DFT results

Calculations on PdCo3 [P-3m1] with PET-OMat-S (machine-learned potential) yield a cell volume of 194.4 Å³ and a number of formula units Z of 4.
With PBE, we obtain for VInHg2As4 [I-4] a cell volume (16 atoms) of 438.5 Å³ and a volume per atom of 27.40 Å³.